Calculated properties

NaTl2SbTe3 in P213 by r²SCAN+rVV10 => G-modulus 9 GPa, elastic modulus (E) 23 GPa
BaSbO2Cl in Cmcm, substitutional tin on the antimony site (Sn_Sb) by r²SCAN with HSE06 band edges => no. of unpaired electrons for defect charge +1 0.00, no. of unpaired electrons for defect charge 0 1, no. of unpaired electrons for defect charge -1 0.00
MoV4Ge3 in I4/mcm by GGA-PBEsol => incompressibility 199 GPa
VBa2O4 in I4/mmm by GGA-PBEsol (remark: without LO-TO splitting) => maximum zone-center phonon frequency (no LO-TO splitting) 494 cm⁻¹
In3PtSc3Ge2 in P-62m by r²SCAN => Sc 3d PDOS at EF (states/eV/Sc atom) 1.00, Pt 5d PDOS at EF (states/eV/Pt atom) 0.41, In 5s PDOS at EF (states/eV/In atom) 0.076, In 5p PDOS at EF (states/eV/In atom) 0.30, Ge 4s PDOS at EF (states/eV/Ge atom) 0.064, Ge 4p PDOS at EF (states/eV/Ge atom) 0.17
Zn2SrTe3 in P-3m1 by GGA-PBEsol (remark: without LO-TO splitting) => maximum zone-center phonon frequency (no LO-TO splitting) 152 cm⁻¹
Mn3MgCuO8 in C2/m by r²SCAN+U => Cu magnetic moment -0.92 μB
K2NiF4-type CoSr2O4(101), a half-occupied layer of O termination above Sr by r²SCAN => vacuum work function 3.3 eV
cubic Laves phase Pt2Eu(111), a half-occupied layer of Pt termination above Eu by r²SCAN => surface energy σ 1.4 J m⁻²
HfLa in Pm-3m by r²SCAN+SOC => computed electronic band gap 0.0 eV
Zr2CSb in P63/mmc by HSE (remark: without LO-TO splitting) => maximum zone-center phonon frequency (no LO-TO splitting) 550 cm⁻¹
Sc2Y2C3 in C2/m by r²SCAN => Drude plasma energy ħΩ_p 1.01 eV, root mean square (RMS) electron velocity on the Fermi surface 2.43 ×10⁵ m/s, figure of merit ρ0λ 127 ×10⁻¹⁶ Ω m², plasma frequency along the direction where it is lowest 0.68 eV, ħω_p (max) 1.32 eV, resistivity–mean free path product along the best axis 79.6 ×10⁻¹⁶ Ω m²
Nb2Ta9 in C2/m by r²SCAN => energy width ΔE of the hyperbolic window 0.00 eV, avg. Im ε_inter for λ from 800 to 2500 nm 9.3
I4/mmm WSi2(110) on Fd-3m LaRh2(100) by r²SCAN+rVV10 => interfacial work of separation 3.65 J m⁻², smallest cross-interface atomic separation 2.23 Å, work function of WSi2 minus that of LaRh2 0.34 eV
In2Li3Na3F12 garnet by r²SCAN => Fröhlich coupling constant α for electrons 4.65, polaron binding energy E_pol (electron) 242 meV, electron polaron effective mass 2.2 m0, Frohlich coupling strength for holes 16.0, average LO phonon energy 49 meV
MgTa4InC2 in P-6m2 by TPSS => electronic DOS in a window of about ±0.2 eV centered on the Fermi energy 0.417 states/eV per atom
Mg2BN2Br in C2/c, electrons by r²SCAN + spin-orbit coupling => Seebeck coefficient (1e+18 cm⁻³ doping, 300 K) -359 uV/K, Seebeck coefficient (1e+19 cm⁻³ doping, 300 K) -174 uV/K, Seebeck coefficient (1e+20 cm⁻³ doping, 300 K) -50 uV/K
Sc2TeSe2 in Immm, evaluated at temperature T = 600 K by r²SCAN+rVV10 => frequency at 50% cumulative lattice thermal conductivity 56 cm⁻¹, frequency at 90% cumulative lattice thermal conductivity 153 cm⁻¹
Pd4ScSb in C2/m by r²SCAN => Sb quadrupolar coupling magnitude 147 MHz, highest ν_NQR(Sb) 40.6 MHz
Fe2SrNaF7 in Imma by PBE+U => cell parameter a 7.592 Å, cell parameter along the b axis 7.707 Å, lattice parameter c 10.75 Å
PbSe in P63mc by HSE06 + spin-orbit coupling => Seebeck coefficient S of the undoped material at room temperature 60 uV/K, Seebeck coefficient S of the undoped material at 600 K -18 uV/K, Seebeck coefficient S of the undoped material at 900 K -37 uV/K
SrBa5O6 in C2/m, strontium vacancy (V_Sr) by r²SCAN with HSE06 band edges (remark: further charges may be stable) => ε(2-/1-) − Ev 0.47 eV, Ec − ε(2-/1-) 3.01 eV
SrZrP2O8 in P-1, interstitial hydrogen (H_i) by r²SCAN with HSE06 band edges => ε(1-/1+) − Ev 4.35 eV, Ec − ε(1-/1+) 1.75 eV
1L-BiOCl/Sb(01-12) interface by r²SCAN+rVV10 => rigid work of separation 0.247 J m⁻², vertical distance between the monolayer and the surface 3.37 Å, work function Φ of the contact 4.20 eV, ΔE_vac on adding the sheet 0.242 eV